Simulation summary

At the PBEsol+DMFT level, monoclinic OsAg2CuO4 in P2/m, monoclinic shows a γ of 15.864 mJ/(mol K²).
At the PBEsol+DMFT level, tetragonal La4Ni8AgPdSb6 in I-42m, tetragonal shows a γ of 32.82 mJ/(mol K²).
According to PBEsol+DMFT, hexagonal Ta6FeAl2 in P-62m, hexagonal (lattice parameters set to Zr6FeAl2 values) has a γ of 17.721 mJ/(mol K²).
At the PBEsol+DMFT level, monoclinic Ti8Co6PdPt in P2/m, monoclinic shows a γ of 85.63 mJ/(mol K²).
According to PBEsol+DMFT, hexagonal TiMnGaC in P63mc, hexagonal has a γ of 7.584 mJ/(mol K²).
According to PBEsol+DMFT, the (110) surface of HfRhCoGa in F-43m (4.3 Å film) has a γ of 7.460 mJ/(mol K²).
According to PBEsol+DMFT, the (1 1 0) surface plane of Heusler Zr2TiAl (4.8 Å thick) has a γ of 20.376 mJ/(mol K²).
According to PBEsol+DMFT, tetragonal CrIr6Pd in P4/mmm, tetragonal has a γ of 21.960 mJ/(mol K²).
At the PBEsol+DMFT level, hexagonal Ti4AlGeC2 in P-6m2, hexagonal shows a γ of 7.584 mJ/(mol K²).
According to PBEsol+DMFT, hexagonal TiCo7 in P-6m2, hexagonal (-1.5% isotropic strain within the (0001) plane) has a γ of 53.432 mJ/(mol K²).
At the PBEsol+DMFT level, orthorhombic Ta2NbAsP2 in Amm2, orthorhombic (under uniaxial strain of -3% in the [001] direction) shows a γ of 2.256 mJ/(mol K²).
According to PBEsol+DMFT, 1T-NbS2 in P-3m1, trigonal (under uniaxial strain of -1.5% in the [0001] direction) has a γ of 5.259 mJ/(mol K²). In experiments on unstrained NbS2 (phase not stated), the Sommerfeld coefficient is 10.71 mJ/(mol K²).
According to PBEsol+DMFT, orthorhombic PdPtSe2 in Pmmm, orthorhombic has a γ of 2.136 mJ/(mol K²).
According to PBEsol+DMFT, trigonal NbTaS3Se in P3m1, trigonal has a γ of 9.624 mJ/(mol K²).
According to PBEsol+DMFT, triclinic CaLa2RhS5O in P1, triclinic has a γ of 3.60 mJ/(mol K²).
According to PBEsol+DMFT, the (1 1 0) surface plane of tetragonal CrN in I4/m, tetragonal (15.9 Å thick) has a γ of 8.352 mJ/(mol K²).
At the PBEsol+DMFT level, orthorhombic MoAu2 in Cmcm, orthorhombic shows a γ of 7.614 mJ/(mol K²).
According to PBEsol+DMFT, tetragonal W2Ru in I4/mmm, tetragonal has a γ of 9.387 mJ/(mol K²).
According to PBEsol+DMFT, orthorhombic CsCoS2 in Immm, orthorhombic has a γ of 21.392 mJ/(mol K²).
According to PBEsol+DMFT, the (1 1 0) surface plane of tetragonal CrFe2Al in P4/mmm, tetragonal (7.8 Å thick) has a γ of 14.396 mJ/(mol K²).
At the PBEsol+DMFT level, orthorhombic TiNb2Ge6 in C222, orthorhombic shows a γ of 5.814 mJ/(mol K²).
According to PBEsol+DMFT, orthorhombic Ta5Mo in Cmmm, orthorhombic has a γ of 15.828 mJ/(mol K²).
According to PBEsol+DMFT, the (010) surface of VAu in P21/m (5.5 Å film) has a γ of 5.898 mJ/(mol K²).
At the PBEsol+DMFT level, trigonal VNb3CN3 in P3m1, trigonal shows a γ of 10.256 mJ/(mol K²).
At the PBEsol+DMFT level, NiTlTe in C2/m (on the lattice of NiTlSe) shows a γ of 2.637 mJ/(mol K²).
According to PBEsol+DMFT, Ti2TaSn in P42/mmc has a γ of 23.076 mJ/(mol K²).
According to PBEsol+DMFT, trigonal MoGaN2 in P3m1, trigonal has a γ of 6.684 mJ/(mol K²).
At the PBEsol+DMFT level, the (1 1 0) surface plane of cubic HfFeIrGa in F-43m, cubic (6.5 Å thick) shows a γ of 37.912 mJ/(mol K²).
According to PBEsol+DMFT, tetragonal AgCo4 in I4/m, tetragonal (+3% isotropic strain within the (001) plane) has a γ of 103.35 mJ/(mol K²).
According to PBEsol+DMFT, NbIr in P4/mmm has a γ of 3.956 mJ/(mol K²).
According to PBEsol+DMFT, trigonal MoAlSi in P3212, trigonal has a γ of 4.677 mJ/(mol K²).
At the PBEsol+DMFT level, cubic Fe6NiPtN2 in Fm-3m, cubic shows a γ of 207.8 mJ/(mol K²).